Simulation summary

RbAuPo (P6₃/mmc) by r2SCAN+rVV10 => conventional cell volume 210.1 Å³, number of atoms in the cell 6
In₂Ga₅P₇ (R3m) by GFN1-xTB (tight binding) => unit cell volume (hexagonal axes, Z = 3) 977.2 Å³